Simulation summary

[DFT-r2SCAN] Er₂Ni₂Al in #71, (001) surface plane (remark: on (001), next to Al, Er and Ni, at a higher saddle than the lowest, with the bond at 1.40 Å): r2SCAN saddle-point energy for N₂ dissociation = 0.137 eV